The (11-20) surface of Ba2NH in P-3m1 (5.8 Å film) was studied in HSE06, where its distance between the film's outermost nuclei equals 4.027 Å.

Within r2SCAN+rVV10, CrP<sub>2</sub>S<sub>6</sub> in R3 (300 K) is found to have a frequency below which heat is carried (50%) of 57 cm-1 and a frequency below which heat is carried (90%) of 120 cm-1.

Electrons in CaGa2TeO6 in C2/c was studied in r2SCAN with spin–orbit coupling, where its Seebeck coefficient at 900 K (doping 1e+18 per cm³) equals -734 μV/K, its Seebeck coefficient at 900 K (doping 1e+19 per cm³) equals -536 μV/K, its Seebeck coefficient at 900 K (doping 1e+20 per cm³) equals -337 μV/K and its Seebeck coefficient at 900 K (doping 1e+21 per cm³) equals -136 μV/K.

Y<sub>2</sub>FeC<sub>2</sub> in C2/m (↑↓↑↓ spin stacking of (100) planes) was studied in TM (remark: doubtful: it includes the strain energy of another functional's geometry), where its energy relative to the ferromagnetic start equals -3.40 meV per Fe atom.

Within r2SCAN, MgPt<sub>2</sub>Cu in I4/mmm is found to have a states at the Fermi level of 0.34 per eV per atom.

Sr<sub>2</sub>Au<sub>3</sub>InGe<sub>4</sub> in P-4m2 was studied in r2SCAN, where its plasma frequency equals 4.29 eV, its rms Fermi velocity equals 7.59 ×10⁵ m/s, its resistivity times mean free path equals 21.3 ×10⁻¹⁶ Ω m², its lowest plasma frequency equals 2.88 eV, its highest plasma frequency equals 4.84 eV and its resistivity times mean free path along best axis equals 17.4 ×10⁻¹⁶ Ω m².

Zn<sub>2</sub>Sn<sub>2</sub>SbAs<sub>3</sub> in C2 was studied in r2SCAN with spin–orbit coupling (remark: The undoped crystal's own electrons and holes change the coefficient by 10 μV/K or more up to 10¹⁸ per cm³ at 300 K, up to 10¹⁹ at 600 K and up to 10¹⁹ at 900 K, and the second set's often at heavier doping and lower temperature too. Those values, of which some even have their sign reversed, hang on the gap, and on giving electrons and holes the same relaxation time. r2SCAN usually makes a gap too narrow. HSE06 gives these bands a gap of 0.46 eV), where its undoped Seebeck coefficient (third, 300 K) equals -176 μV/K, its undoped Seebeck coefficient (third, 600 K) equals -125 μV/K and its undoped Seebeck coefficient (third, 900 K) equals -123 μV/K.

Within r2SCAN+rVV10, Ca<sub>2</sub>LaTaO<sub>6</sub> in R-3 (+0.8% isotropic strain within the (0001) plane) is found to have a calculated smallest direct gap of 4.330 eV.

Sn<sub>2</sub>GeTeSe<sub>3</sub> in Cm was studied in LDA, where its bulk modulus equals 51 GPa.

Within r2SCAN+rVV10, BaPdAuSb<sub>2</sub> in P2<sub>1</sub>/m is found to have a colour CIELAB (L*) of 71, a colour CIELAB (a*) of 1, a colour CIELAB (b*) of 0.00 and a colour CIELAB (C*) of 1.

Within r2SCAN, Nb<sub>14</sub>RhPt in Cmmm is found to have a mean Bader basin volume (Nb) of 16.9 Å³, a mean Bader basin volume (Rh) of 20.0 Å³ and a mean Bader basin volume (Pt) of 22.4 Å³.

Within HSE06, calcite CaCO<sub>3</sub> in R-3c is found to have a calculated band gap of 7.13 eV.

Within r2SCAN+rVV10, SbS<sub>24</sub>I<sub>3</sub> in R3m is found to have an electron density of states mass of 5.0 m_e, an effective density of conduction states at 300 K of 2.8e+20 per cm³, a distance to the next conduction band of 0.00 eV, a hole mass of 2.9 m_e, a hole density of states mass of 6.8 m_e and an effective density of valence states at 300 K of 4.5e+20 per cm³.

Within r2SCAN+rVV10, K<sub>4</sub>Pu<sub>3</sub>SbTe<sub>8</sub> in R-3m is found to have an energy above hull of 0.0 meV/atom, a cohesive energy of 3.60 eV/atom, a density of 5.82 g/cm³ and a formation energy with spin-orbit coupling of -1.225 eV/atom.

Within r2SCAN, CRh3Tm in No. 221 is found to have a bulk modulus of 221 GPa.

Within r2SCAN+rVV10, Li<sub>2</sub>ThSb<sub>2</sub> in P-3m1 is found to have an electrons per atom (filled shells, Th 6d) of 2.5, an electrons per atom (filled shells, Th 5f) of 0.5, a band centre from the valence band top (filled shells, Th 5f) of -0.96 eV, an electrons per atom (filled shells, Sb 5s) of 1.6, a band centre from the valence band top (filled shells, Sb 5s) of -8.48 eV and an electrons per atom (filled shells, Sb 5p) of 4.1.

Within BEEF-vdW, LaCmAu<sub>2</sub> in P2<sub>1</sub>/m (compare: mixture) is found to have a formation energy in BEEF-vdW of -0.755 eV per atom, a spread of the formation energy over BEEF-vdW's ensemble of 0.142 eV per atom, a spread of the energy above the mixture of its competing phases of 2 meV per atom and a share of the ensemble in which it lies below the mixture of its competing phases of 4 %.

Within r2SCAN with spin–orbit coupling, valence-band holes in TiP<sub>2</sub>S<sub>6</sub> in Fdd2 is found to have a Seebeck coefficient at 300 K (doping 1e+18 per cm³) of 672 μV/K, a Seebeck coefficient at 300 K (doping 1e+19 per cm³) of 473 μV/K, a Seebeck coefficient at 300 K (doping 1e+20 per cm³) of 277 μV/K and a Seebeck coefficient at 300 K (doping 1e+21 per cm³) of 89 μV/K.

Neodymium on the lithium site in LiTlNd<sub>2</sub>Mo<sub>4</sub>O<sub>16</sub> in C2/c was studied in r2SCAN with HSE06 band edges (remark: further charges may be stable), where its zero phonon line (hole capture at charge +1) equals 3.01 eV, its relaxation energy (hole capture at charge +1) equals 0.45 eV, its mean phonon energy (hole capture at charge +1) equals 86 meV, its lower bound on the Huang Rhys factor (hole capture at charge +1) equals 5.2, its classical barrier to nonradiative capture (hole capture at charge +1) equals 3.71 eV and its emission peak if radiative (hole capture at charge +1) equals 2.57 eV.

Holes in FeRuP4 in P2/m was studied in HSE06 with spin–orbit coupling, where its Seebeck coefficient at 900 K (doping 1e+18 per cm³) equals 662 μV/K, its Seebeck coefficient at 900 K (doping 1e+19 per cm³) equals 493 μV/K, its Seebeck coefficient at 900 K (doping 1e+20 per cm³) equals 302 μV/K and its Seebeck coefficient at 900 K (doping 1e+21 per cm³) equals 147 μV/K.

K<sub>2</sub>Ca<sub>2</sub>SbP in P4mm was studied in r2SCAN+rVV10 shifted to the HSE06 gap, where its calculated onset above band gap equals 0.11 eV, its onset of direct absorption at 10 per μm equals 2.73 eV, its direct absorption at 589 nm equals 0.00 per μm and its efficiency of an ideal solar cell 0.5 μm thick by direct absorption equals 15.7 %.

Within r2SCAN+U, MnBO<sub>3</sub> in C2/c (300 K) is found to have a lattice thermal conductivity of 16 W/(m K), an isotopically pure lattice thermal conductivity of 16 W/(m K), a lattice thermal conductivity in 100 nm grains of 11 W/(m K), a lattice thermal diffusivity of 5.5 mm²/s, an isochoric heat capacity of 2.81 MJ/(m³ K) and a heat capacity weighted anharmonic linewidth percent of frequency of 0.96.

HfAgIn in Pmmn was studied in r2SCAN, where its states at the Fermi level per eV per atom of its element (Hf 5d) equals 1.19, its states at the Fermi level per eV per atom of its element (Ag 4d) equals 0.054, its states at the Fermi level per eV per atom of its element (In 5s) equals 0.039 and its states at the Fermi level per eV per atom of its element (In 5p) equals 0.36.

Ca<sub>2</sub>Ru<sub>2</sub>O<sub>7</sub> in Ima2 (300 K) was studied in r2SCAN, where its median free path (heat carriers) equals 24 nm, its median speed (heat carriers) equals 3.4 km/s and its median lifetime (heat carriers) equals 5.7 ps.